* KAgSe [P213], element: K: a learned potential, harmonic, at constant volume, on a structure that the potential relaxed and DFT didn't harmonic phonon heat capacity at 298 K calculated with a machine-learned potential 72.9 J/(mol K)
* SrGaGeH [P3m1]: PET-OMAD-S (machine-learned potential) entropy at 298.15 K 118.92 J/(mol K)
* K2Au2ZrTe4 [C222]: r2SCAN+rVV10, harmonic, at constant volume harmonic vibrational heat capacity at 298 K calculated with r2SCAN 218.7 J/(mol K)
* MgNiO<sub>2</sub> [R-3m]: r2SCAN+U, quasi-harmonic to first order, at constant pressure C<sub>p</sub>(300 K) from r2SCAN+U 78.4 J/(mol K)
* C15 ZrMo<sub>2</sub> [Fd-3m]: PET-OMAD-S (machine-learned potential) lowest q = 0 optical phonon frequency ν<sub>opt</sub> (minus sign if imaginary) 171.0 cm-1, isotropically averaged linear thermal expansion coefficient (TEC) at 300 K 4.561 ppm/°C, heat-capacity-weighted average of the mode Grüneisen parameters at 300 K 1.102, C<sub>P</sub>(T = 300 K) 70.83 J/(mol K), entropy at 298.15 K 96.21 J/(mol K)
* IrPSe [P2<sub>1</sub>3]: r2SCAN+rVV10, harmonic, at constant volume harmonic vibrational heat capacity at 298 K calculated with r2SCAN 64.8 J/(mol K)
* ordered CdS<sub>0.5</sub>Se<sub>0.5</sub> [P3m1]: PET-OMAD-S (machine-learned potential) lowest q = 0 optical phonon frequency ν<sub>opt</sub> (minus sign if imaginary) 36.45 cm-1, isotropically averaged linear thermal expansion coefficient (TEC) at 300 K 4.573 ppm/°C, linear thermal expansion coefficient perpendicular to the c axis at 300 K 4.844 ppm/°C, α<sub>c</sub> at 300 K 4.029 ppm/°C, heat-capacity-weighted average of the mode Grüneisen parameters at 300 K 0.507, C<sub>P</sub>(T = 300 K) 47.40 J/(mol K)
* Zr<sub>3</sub>Nb<sub>2</sub>Sn<sub>4</sub> [P6<sub>3</sub>/mcm]: a learned potential, quasi-harmonic to first order, at constant pressure, on a structure that the potential relaxed and DFT didn't constant-pressure heat capacity at 300 K from a machine-learning potential 216.9 J/(mol K)